* Cs4GeSiS6 [Cm]: r2SCAN+rVV10 electron effective mass for density of states calculations 3.1 mₑ, effective density of states at the conduction band edge at 300 K 1.4e+20 cm^-3, CB1–CB2 separation 0.67 eV, effective hole mass 7.3 mₑ, m*_DOS,h 8.0 mₑ, N_v at 300 K 5.7e+20 cm^-3
* SrCr(PO4)2 [P-1]: r2SCAN+U electron effective mass for density of states calculations 11 mₑ, effective density of states at the conduction band edge at 300 K 9e+20 cm^-3, energy distance to the next-lowest conduction band with the same spin orientation 0.06 eV, energy distance to the bottom of the conduction band of opposite spin 1.91 eV, effective hole mass 4.4 mₑ, m*_DOS,h 3.6 mₑ
* C19H15OP [P-1]: r2SCAN+rVV10 electron effective mass for density of states calculations 7.8 mₑ, effective density of states at the conduction band edge at 300 K 5.5e+20 cm^-3, CB1–CB2 separation 0.04 eV, effective hole mass 22 mₑ, m*_DOS,h 9.4 mₑ, N_v at 300 K 7.2e+20 cm^-3
* KNp2Br6 (potassium neptunium bromide) [C2/m]: r2SCAN+rVV10 electron effective mass for density of states calculations 11 mₑ, effective density of states at the conduction band edge at 300 K 9e+20 cm^-3, energy distance to the next-lowest conduction band with the same spin orientation 0.15 eV, energy distance to the bottom of the conduction band of opposite spin 0.89 eV, effective hole mass 4.5 mₑ, m*_DOS,h 2.9 mₑ
* NaCuF3 (sodium copper fluoride) [P21/c]: r²SCAN electron effective mass for density of states calculations 6.5 mₑ, effective density of states at the conduction band edge at 300 K 4.1e+20 cm^-3, energy distance to the next-lowest conduction band with the same spin orientation 0.01 eV, effective hole mass 2.3 mₑ, m*_DOS,h 3.9 mₑ, N_v at 300 K 2e+20 cm^-3
* TlInCl2 (thallium indium chloride) [Amm2]: r2SCAN+rVV10 electron effective mass for density of states calculations 0.71 mₑ, effective density of states at the conduction band edge at 300 K 1.5e+19 cm^-3, CB1–CB2 separation 0.96 eV, effective hole mass 0.45 mₑ, m*_DOS,h 0.95 mₑ, N_v at 300 K 2.3e+19 cm^-3
* C12H10O4PbS2 [C2/c]: r2SCAN+rVV10 electron effective mass for density of states calculations 5.8 mₑ, effective density of states at the conduction band edge at 300 K 3.5e+20 cm^-3, CB1–CB2 separation 0.00 eV, effective hole mass 13 mₑ, m*_DOS,h 13 mₑ, N_v at 300 K 1.1e+21 cm^-3
* K3MgCl5 (potassium magnesium chloride) [I4/mcm]: r2SCAN+rVV10 electron effective mass for density of states calculations 0.43 mₑ, effective density of states at the conduction band edge at 300 K 7.1e+18 cm^-3, CB1–CB2 separation 1.75 eV, effective hole mass 4.3 mₑ, m*_DOS,h 3.4 mₑ, N_v at 300 K 1.6e+20 cm^-3
* Zn3Al2S6 [R3]: r²SCAN electron effective mass for density of states calculations 0.25 mₑ, effective density of states at the conduction band edge at 300 K 3.1e+18 cm^-3, CB1–CB2 separation 0.83 eV, effective hole mass 1.4 mₑ, m*_DOS,h 3.7 mₑ, N_v at 300 K 1.8e+20 cm^-3
* Sr2MgMoO6 double perovskite [P21/c]: r²SCAN electron effective mass for density of states calculations 2.5 mₑ, effective density of states at the conduction band edge at 300 K 1e+20 cm^-3, CB1–CB2 separation 0.00 eV, effective hole mass 2.5 mₑ, m*_DOS,h 6.9 mₑ, N_v at 300 K 4.6e+20 cm^-3
* Gd3AuO6 [P-1]: r²SCAN electron effective mass for density of states calculations 3.1 mₑ, effective density of states at the conduction band edge at 300 K 1.4e+20 cm^-3, energy distance to the next-lowest conduction band with the same spin orientation 0.28 eV, effective hole mass 2.5 mₑ, m*_DOS,h 3.3 mₑ, N_v at 300 K 1.5e+20 cm^-3
* C26H20N2O4S4 [P-1]: r2SCAN+rVV10 electron effective mass for density of states calculations 2.9 mₑ, effective density of states at the conduction band edge at 300 K 1.2e+20 cm^-3, CB1–CB2 separation 0.26 eV, effective hole mass 7.7 mₑ, m*_DOS,h 4.4 mₑ, N_v at 300 K 2.3e+20 cm^-3
* Na2Co(PO4)F [Pbcn]: r2SCAN+U electron effective mass for density of states calculations 25 mₑ, effective density of states at the conduction band edge at 300 K 3.1e+21 cm^-3, energy distance to the next-lowest conduction band with the same spin orientation 0.00 eV, m*_DOS,h 24 mₑ, N_v at 300 K 2.9e+21 cm^-3, VB1–VB2 splitting in the spin channel of the VBM 0.00 eV
* Li2TlIO6 [R3]: r²SCAN electron effective mass for density of states calculations 0.46 mₑ, effective density of states at the conduction band edge at 300 K 7.7e+18 cm^-3, CB1–CB2 separation 4.18 eV, effective hole mass 2.8 mₑ, m*_DOS,h 7.5 mₑ, N_v at 300 K 5.2e+20 cm^-3
* TlAcF4 (thallium actinium fluoride) [I41/amd]: r²SCAN electron effective mass for density of states calculations 1.9 mₑ, effective density of states at the conduction band edge at 300 K 6.6e+19 cm^-3, CB1–CB2 separation 0.59 eV, effective hole mass 5.0 mₑ, m*_DOS,h 11 mₑ, N_v at 300 K 9.6e+20 cm^-3
* C8H6FNO [P21]: r2SCAN+rVV10 electron effective mass for density of states calculations 4.9 mₑ, effective density of states at the conduction band edge at 300 K 2.7e+20 cm^-3, CB1–CB2 separation 0.03 eV, effective hole mass 3.0 mₑ, m*_DOS,h 5.4 mₑ, N_v at 300 K 3.1e+20 cm^-3